Within r2SCAN+rVV10, Sc3Ni2As3 [Imm2] is found to have an energy of formation of -1.21 eV/atom.